Zr2FeN (space group P21/m) by r²SCAN => compression modulus 143 GPa
orthorhombic Sr₇Ge₆ (space group Pnma) by r²SCAN => compression modulus 37 GPa
cubic Pd₇In (space group Fm-3m) by LDA => compression modulus 211 GPa
FeTaTe3 (space group P21/m) by r2SCAN+rVV10 => compression modulus 29 GPa
Hf2CuSi4 (space group Cmcm) by r²SCAN => compression modulus 140 GPa
Sr2Os4GeP3 (space group Amm2) by MACE-MPA-0 (machine-learned potential) => compression modulus 80 GPa
CaY2BeO5 (space group Pna21) by r²SCAN => compression modulus 162 GPa
rhombohedral Pt₃Sn₂Pb (space group R32) by PET-OMat-S (machine-learned potential) => compression modulus 104 GPa
monoclinic Tl₂Si₂O₇ (space group C2/m) by r²SCAN => compression modulus 142 GPa
RhCu3Al4 (space group P4/mmm) by r²SCAN => compression modulus 151 GPa
rhombohedral MgCdSeTe (space group R3m) by PET-MAD-S 1.6 (machine-learned potential) => compression modulus 42 GPa
triclinic (O₂)BiF₆ (space group P-1) by r2SCAN+rVV10 => compression modulus 20 GPa
triclinic ScSeS (space group P-1) by SevenNet-l3i5 (machine-learned potential) => compression modulus 40 GPa
Ca2MgAsSb (space group Cmc21) by SevenNet-0 (machine-learned potential) => compression modulus 36 GPa
LaNb8O14 (space group Pbam) by r²SCAN => compression modulus 202 GPa
monoclinic Ba₃MgSn₃ (space group C2/m) by r²SCAN => compression modulus 32 GPa
triclinic CsHg (space group P-1) by r2SCAN+rVV10 => compression modulus 9 GPa
rhombohedral Ti₆NO (space group R-3) by SevenNet-l3i5 (machine-learned potential) => compression modulus 107 GPa
Ni3InTe2 (space group I4/mmm) by r²SCAN => compression modulus 83 GPa
Ti4FeSb2 (space group I4/mcm) by r²SCAN => compression modulus 93 GPa
tetragonal LuCu₂Si₂ (space group I4/mmm) by r²SCAN => compression modulus 129 GPa
rhombohedral Y₂Ni₃Si (space group R-3m) by r²SCAN => compression modulus 127 GPa
YF3 (space group P63/m) by r²SCAN => compression modulus 76 GPa
cubic Nb₂VW (space group Fm-3m) by PET-OMat-S (machine-learned potential) => compression modulus 192 GPa